First-principles data

1. Pt4Au3 [R3m]: EAM (force field) volume of the conventional unit cell (hexagonal axes) 353.1 Å³, number of formula units Z 3, volume per atom 16.82 Å³
2. Mg4Hg4TeSSe6 [Cm]: MACE-MPA-0 (machine-learned potential) cell volume V 938.3 Å³, number of atoms in the cell 32
3. Hf<sub>3</sub>Nb<sub>3</sub>SiSn [R-3, #148]: GGA-PBEsol volume of the conventional unit cell (hexagonal axes, 48 atoms) 890.0 Å³
4. CdGe<sub>4</sub>Mg<sub>2</sub>O<sub>7</sub> [R3m, #160]: GGA-PBEsol cell volume V (hexagonal axes) 642.5 Å³, number of formula units Z 3
5. Co<sub>2</sub>PtSi<sub>2</sub>V [P2<sub>1</sub>/m, #11]: GGA-PBEsol unit cell volume 143.6 Å³, number of formula units Z 2
6. Rh<sub>3</sub>Th<sub>7</sub> [P6<sub>3</sub>mc, #186]: HSE06+D3 unit cell volume (Z = 2) 510.8 Å³
7. β-Co: r2SCAN+rVV10 conventional cell volume (4 atoms) 42.92 Å³
8. Co<sub>2</sub>InSc [Fm-3m, #225]: optB86b-vdW unit cell volume (Z = 4) 232.9 Å³, volume per atom 14.55 Å³
9. Al<sub>2</sub>Br<sub>2</sub>Cs<sub>2</sub>S<sub>3</sub> [R32, #155]: GGA-PBE unit-cell volume (hexagonal axes, Z = 3) 1073 Å³
10. Al<sub>3</sub>CaF<sub>12</sub>NO [R3m, #160]: r2SCAN+rVV10 conventional cell volume (hexagonal axes) 792.7 Å³, number of formula units Z 3
11. AlTi<sub>3</sub>V<sub>2</sub> [Cmmm, #65]: r²SCAN unit cell volume 185.5 Å³, number of atoms in the cell 12, volume per atom 15.46 Å³
12. FeCrF6 [R-3]: r2SCAN+U unit cell volume (hexagonal axes) 289.2 Å³, number of atoms in the cell 24